DFT results

- tetragonal Sc2FeZn4Ge2 [I4/mmm]: DFT-PBEsol (remark: another spin order may be lower) magnetic moment per formula unit 1.80 μB